First-principles data

PbFr2Cl4 (space group I4/mmm, #139); DFT-HSE06; unit cell volume: 578.0 Å³; number of formula units Z: 2
Cu2AgAlS4 (space group I-42m); PET-OMAD-S (machine-learned potential); unit cell volume: 298.9 Å³; number of atoms in the cell: 16
CoNi11In6 (space group Cm); DFT-PBEsol; unit cell volume: 499.3 Å³; number of atoms in the cell: 36; volume per atom: 13.87 Å³
MgS2O3 (space group Pnma, #62); DFT-r2SCAN; unit cell volume (Z = 4): 344.4 Å³